Computed values

Compound, Method, Remark, Calculated optical band gap (Tauc) [eV], RI at 633 nm
melt-quenched amorphous hafnium aluminum zirconium lanthanum oxide (Hf0.42Al0.29Zr0.2La0.09O1.81), r2SCAN with HSE06's shift, a learned potential made the glass, 5.46, 2.012
melt-quenched amorphous aluminum silicon zirconium oxide (Al0.67Si0.17Zr0.16O1.665), r2SCAN with HSE06's shift, a learned potential made the glass, 5.47, 1.760
melt-quenched amorphous Si-Te-O (cation ratio Si:Te = 30:70), r2SCAN with HSE06's shift, a learned potential made the glass, 3.686, 1.999
"melt-quenched amorphous SiAlZrON (21 at.% Si, 9.9 at.% Al, 8.7 at.% Zr, 32 at.% O and 28.3 at.% N)", r2SCAN with HSE06's shift, a learned potential made the glass, 3.795, 1.971